Computed values

Crystal  Symmetry  Method  Result
KBa2P5O15  Pc  hybrid DFT (HSE06)  calculated E_g^dir 7.19 eV; calculated fundamental gap including spin–orbit effects 7.14 eV
MgNiGeO4  Imma, No. 74  GW (G0W0 from r²SCAN)  calculated E_g^dir 4.26 eV; calculated fundamental gap including spin–orbit effects 4.23 eV; quasiparticle renormalization factor Z at the VBM 0.69; CBM quasiparticle weight Z 0.82
HfZr2N4  Cmcm, No. 63  hybrid DFT (HSE06)  calculated E_g^dir 0.99 eV; crystal density 8.21 g/cc; formation energy ΔE_cp relative to the most competing phases 58 meV per atom
K2NaGa3F12  R-3m  hybrid DFT (HSE06)  calculated E_g^dir 7.85 eV; calculated fundamental gap including spin–orbit effects 7.80 eV
C10H10Br4Cl2N2O2U  P-1  hybrid DFT (HSE06)  calculated E_g^dir 3.77 eV; calculated fundamental gap including spin–orbit effects 3.36 eV; calculated direct band gap with SOC 3.39 eV
Cs5AgO2Te  P4/mmm, No. 123  hybrid DFT (HSE06)  calculated E_g^dir 2.29 eV; calculated fundamental gap including spin–orbit effects 2.25 eV; calculated direct band gap with SOC 2.27 eV
Rb2Ni3F8  C2/m  hybrid DFT (HSE06)  calculated E_g^dir 5.98 eV
C10H8N2O2S2Sn  P-1, No. 2  r²SCAN+rVV10  calculated E_g^dir 2.75 eV; calculated fundamental gap including spin–orbit effects 2.63 eV
BaSe2S  P-421m, No. 113  hybrid DFT (HSE06)  calculated E_g^dir 2.02 eV; calculated fundamental gap including spin–orbit effects 1.86 eV
GaHCl2  C2/c  hybrid DFT (HSE06)  calculated E_g^dir 6.27 eV; calculated fundamental gap including spin–orbit effects 6.19 eV
La3IrO6  P21/c, No. 14  hybrid DFT (HSE06)  calculated E_g^dir 3.49 eV; calculated fundamental gap including spin–orbit effects 3.15 eV; crystal density 8.00 g/cc; formation energy ΔE_cp relative to the most competing phases 134 meV per atom
C20H22F6S2Sb  P-1, No. 2  hybrid DFT (HSE06)  calculated E_g^dir 2.44 eV; calculated fundamental gap including spin–orbit effects 1.18 eV
CuAlGeS4  I-4, No. 82  hybrid DFT (HSE06)  calculated E_g^dir 3.03 eV; calculated fundamental gap including spin–orbit effects 2.92 eV
CeNiPuO6  P-31c, No. 163  r²SCAN+U  calculated E_g^dir 0.81 eV
LiMnBr4  P-1, No. 2  hybrid DFT (HSE06)  calculated E_g^dir 1.63 eV
BaSnF6  R-3m, No. 166  hybrid DFT (HSE06)  calculated E_g^dir 7.57 eV; calculated fundamental gap including spin–orbit effects 7.57 eV; calculated direct band gap with SOC 7.57 eV
MgSi(BO3)2  R-3  hybrid DFT (HSE06)  calculated E_g^dir 8.05 eV
Mn2VSbO6  P21/c, No. 14  r²SCAN+U  calculated E_g^dir 1.58 eV; calculated fundamental gap including spin–orbit effects 1.58 eV
C6H12N2O4Pd  P-1, No. 2  r²SCAN+rVV10  calculated E_g^dir 3.30 eV
La2CuTi3O10  I-4m2, No. 119  hybrid DFT (HSE06)  calculated E_g^dir 3.61 eV
KLi3B4O8  R-3  hybrid DFT (HSE06)  calculated E_g^dir 7.26 eV; calculated fundamental gap including spin–orbit effects 7.11 eV
MoF3  Pm-3m, No. 221  hybrid DFT (HSE06)  calculated E_g^dir 4.09 eV
FrGeF5  Imma, No. 74  hybrid DFT (HSE06)  calculated E_g^dir 7.76 eV; calculated fundamental gap including spin–orbit effects 7.33 eV; calculated direct band gap with SOC 7.43 eV
AlBO3  Pnma, No. 62  hybrid DFT (HSE06)  calculated E_g^dir 7.69 eV; calculated fundamental gap including spin–orbit effects 7.61 eV